First-principles data

| crystal | space group | theory | remark | result |
|---|---|---|---|---|
| VPb2 | #180 | PBEsol | another spin order may be lower | net magnetic moment 1.26 μB per formula unit |
| MgSc3N4 | #221 | PBEsol | - | total spin moment 0.00 μB/formula unit |
| Sc2Co3Ga | #194 | r²SCAN | - | total spin moment 3.74 μB per formula unit |
| Y2Co2I | P63/mmc | r2SCAN+rVV10 | - | net magnetic moment 0.00 μB/formula unit |
| CuCoCrF6 | #102 | PBE+U | - | total magnetic moment per formula unit 0.00 μB |
| Co4Ag5Sn3 | #156 | LDA | another spin order may be lower | magnetic moment 3.83 μB/formula unit |
| MnGeO4 | Cmmm | r²SCAN | not the ground state | total spin moment 3.00 μB/formula unit |
| Fe2Pt4Ni3 | C2/m | PBEsol | another spin order may be lower | total spin moment 8.95 μB/formula unit |
| ScNbOs2 | #225 | r²SCAN | - | magnetic moment 0.00 μB per formula unit |
| MoRu4Co3 | #35 | OFR2 | another spin order may be lower | net magnetic moment 2.57 μB/formula unit |
| Ta2Ni3Si | #166 | r²SCAN | - | total spin moment 2.76 μB/formula unit |
| RbBa2Cr2Cl11 | #139 | r2SCAN+U+rVV10 | - | total spin moment per formula unit 0.00 μB |
| Ga2SiS5 | #2 | r2SCAN+rVV10 | - | total magnetic moment per formula unit 0.00 μ_B |
| Nb3CrC4 | #221 | SCAN+rVV10 | another spin order may be lower | total magnetic moment 2.31 μB/formula unit |
| Fe3CoB4 | #6 | PBE | other calculations of this phase find no net moment | magnetic moment 3.43 μB/formula unit |
| InCr3O6 | #146 | r²SCAN | - | total spin moment 9.0 μB per formula unit |
| GdRu3Si2 | P6/mmm | r²SCAN | - | net magnetic moment 6.0 μB per formula unit |
| YCoSb2 | #129 | v2-sregTM | other calculations of this phase find no net moment | total magnetic moment per formula unit 1.01 μ_B |
| NiCo2S4 | #74 | PBEsol | - | magnetic moment 0.00 μB/formula unit |
| Fe3PtNi8 | #12 | PBE | another spin order may be lower | net magnetic moment 14.19 μB per formula unit |
| L12 FePt3 | Pm-3m | PBEsol | not the ground state | magnetic moment 4.08 μB/formula unit |
| CoNb4S8 | P63/mmc | r²SCAN | - | net magnetic moment 0.00 μB per formula unit |
| Ti4As5 | #164 | r²SCAN | - | total magnetic moment per formula unit 0.00 μ_B |
| Co4AgPd | #123 | mBEEF | another spin order may be lower | net magnetic moment 7.74 μB per formula unit |